First-principles data

Calculations on RuO2 [P42/mnm] with AM05 yield a unit cell volume (Z = 2) of 61.61 Å³.

With r²SCAN, we obtain for SrCaMo<sub>2</sub>O<sub>8</sub> [I-4m2] a cell volume V of 380.4 Å³ and a number of atoms in the cell of 24.

Calculations on CsCl-type ScCu with LDA yield a conventional cell volume (2 atoms) of 31.69 Å³.

Calculations on dirubidium tetrachlorochromate [Cmce] with r2SCAN+U+rVV10 yield a cell volume V of 801.6 Å³ and a number of atoms in the cell of 28.

Calculations on YCd<sub>4</sub>O(BO<sub>3</sub>)<sub>3</sub> [Cm] with r2SCAN0 yield a unit-cell volume (36 atoms) of 421.9 Å³.

Calculations on lithium nitride [Pm-3m] with GGA-PBEsol yield a conventional cell volume (Z = 1) of 57.16 Å³.

With HSE06, we obtain for BaMg<sub>2</sub>PAs [P3m1] a cell volume of 129.4 Å³ and a number of formula units Z of 1.

Calculations on Y<sub>2</sub>Co<sub>3</sub>P<sub>4</sub> [Cmce] with r²SCAN yield a volume of the conventional unit cell (36 atoms) of 526.0 Å³.